zeta-niobium pentoxide
functional: DFT (r2SCAN)
mean linear thermal expansion at 300 K: 3.8 ppm/K
mean linear thermal expansion from 300 to 1000 K: 4.7 ppm/K
fully quasi harmonic thermal expansion at 300 K: 3.8 ppm/K
mean Gruneisen parameter at 300 K: 0.49
thermal pressure at 300 K: 1.2 MPa/K
zero point swelling: 0.48 % of volume
observed: Nb2O5 (phase not stated): linear thermal expansion coefficient = -2 10⁻⁶/K (ceramic, 298 K, sintered)

GdTa7O19 in P-6c2
functional: DFT (r2SCAN)
mean linear thermal expansion at 300 K: 5.8 ppm/K
mean linear thermal expansion from 300 to 1000 K: 6.9 ppm/K
fully quasi harmonic thermal expansion at 300 K: 6.5 ppm/K
mean Gruneisen parameter at 300 K: 1.39
thermal pressure at 300 K: 3.5 MPa/K
zero point swelling: 0.55 % of volume

orthorhombic trimanganese carbide in Pnma
functional: DFT (r2SCAN)
mean linear thermal expansion at 300 K: 11.8 ppm/K
mean linear thermal expansion from 300 to 1000 K: 12.7 ppm/K
fully quasi harmonic thermal expansion at 300 K: 12.3 ppm/K
electrons part of thermal expansion: -0.4 ppm/K
mean Gruneisen parameter at 300 K: 1.13
thermal pressure at 300 K: 3.8 MPa/K
observed: linear thermal expansion coefficient = 7 10⁻⁶/K